Tl4CePm3S8 [R-3m]
functional: r2SCAN+rVV10 shifted to the HSE06 gap
ordinary refractive index at 589 nm: 2.52
refractive index for 589 nm light polarised parallel to the c-axis: 2.54

KCuScF6 [C2]
functional: r2SCAN shifted to the HSE06 gap
n at 589 nm along the indicatrix axis 36° from the crystallographic c axis: 1.37
refractive index at 589 nm for light polarized at 38° to a: 1.42
refractive index n along [010] at λ = 589 nm: 1.42

CsRb3Cu2As2 [Pm]
functional: r2SCAN+rVV10 shifted to the HSE06 gap
refractive index at 589 nm for light polarized at 32° to a: 2.55
n at 589 nm along the indicatrix axis 51° from the crystallographic c axis: 3.01
refractive index n along [010] at λ = 589 nm: 3.23

triclinic Mg2InMoO6 [P1]
functional: r2SCAN+U shifted to the HSE06 gap
refractive index at 589 nm nearly normal to the ac plane: 2.12
n at 589 nm along the indicatrix axis 46° from the crystallographic c axis: 2.15
refractive index at 589 nm for light polarized at 20° to a: 2.27

triclinic C26H20N2O8 [P-1]
functional: r2SCAN+rVV10 shifted to the HSE06 gap
n at 589 nm along the indicatrix axis 44° from the crystallographic c axis: 1.51
refractive index at 589 nm nearly normal to the ac plane: 1.95
refractive index at 589 nm for light polarized at 45° to a: 2.10

orthorhombic SrBi2OsO8 [Cmmm]
functional: r2SCAN shifted to the HSE06 gap
RI at 589 nm (along a): 0.73
refractive index n along [010] at λ = 589 nm: 2.28
refractive index for 589 nm light polarised parallel to the c-axis: 2.74

Mn2NbV3O12 [C2/m]
functional: r2SCAN+U shifted to the HSE06 gap
n at 589 nm along the indicatrix axis 6° from the crystallographic c axis: 2.45
refractive index n along [010] at λ = 589 nm: 2.45
RI at 589 nm (almost normal to the bc plane): 2.78

BiSc2NpO8 [Cmmm]
functional: r2SCAN shifted to the HSE06 gap
RI at 589 nm (along a): 2.26
refractive index n along [010] at λ = 589 nm: 0.00
refractive index for 589 nm light polarised parallel to the c-axis: 2.86

triclinic KHg2InF8 [P-1]
functional: r2SCAN shifted to the HSE06 gap
refractive index at 589 nm for light polarized at 47° to a: 1.60
refractive index at 589 nm for light polarized at 43° to a: 1.61
n at 589 nm along the indicatrix axis 40° from the crystallographic c axis: 1.68

monoclinic Rb2Cr4O13 [P2_1/c]
functional: r2SCAN shifted to the HSE06 gap
refractive index n along [010] at λ = 589 nm: 2.01
refractive index at 589 nm for light polarized at 17° to a: 2.01
n at 589 nm along the indicatrix axis 19° from the crystallographic c axis: 2.07

monoclinic C6H8I4N4Pb [C2/c]
functional: r2SCAN+rVV10 shifted to the HSE06 gap
n at 589 nm along the indicatrix axis 30° from the crystallographic c axis: 2.14
refractive index at 589 nm for light polarized at 39° to a: 2.47
refractive index n along [010] at λ = 589 nm: 2.47

Pb2HgNpO6 [R3]
functional: r2SCAN shifted to the HSE06 gap
ordinary refractive index at 589 nm: 2.54
refractive index for 589 nm light polarised parallel to the c-axis: 2.49

monoclinic Tl3ErTm2Te6 [C2/m]
functional: r2SCAN+rVV10 shifted to the HSE06 gap
RI at 589 nm (along a): 3.43
refractive index n along [010] at λ = 589 nm: 3.43
n(589 nm, E ⊥ ab): 3.53

Na4Tb3YSe8 [R-3m]
functional: r2SCAN+rVV10 shifted to the HSE06 gap
ordinary refractive index at 589 nm: 2.59
refractive index for 589 nm light polarised parallel to the c-axis: 2.41

rhombohedral Ra3Yb4O9 [R32]
functional: r2SCAN shifted to the HSE06 gap
ordinary refractive index at 589 nm: 1.89
refractive index for 589 nm light polarised parallel to the c-axis: 1.94

monoclinic Li3Y(BO3)2 [P2_1/c]
functional: r2SCAN shifted to the HSE06 gap
refractive index n along [010] at λ = 589 nm: 1.64
n at 589 nm along the indicatrix axis 48° from the crystallographic c axis: 1.67
refractive index at 589 nm for light polarized at 22° to a: 1.68